Simulation summary

compound, symmetry, theory, remark, bulk over shear modulus, longitudinal sound speed [km/s], transverse sound speed [km/s], mean sound speed [km/s], Debye temperature [K], minimum lattice thermal conductivity [W/(m K)]
Ba(IO3)2 (barium iodate), C2/c, r2SCAN, -, 1.55, 3.16, 1.86, 2.06, 231, 0.54
ordered ZrGa1.5Al1.5, Pmmm, r2SCAN, "metallic, and in good metals electrons carry most of the heat", 2.09, 5.49, 2.97, 3.31, 383, 0.96
Ag2Nb2(P2O7)3, P63/m, r2SCAN, -, 1.31, 4.23, 2.60, 2.87, 349, 0.87